Calculated properties

a-SiBaBAlOxNy (Si:Ba:B:Al = 57:18:15:10, O:N = 90:10)
functional: r2SCAN+rVV10
remark: a learned potential made the glass
average bond length d_avg: 1.981 Å
E_form: -2.812 eV per atom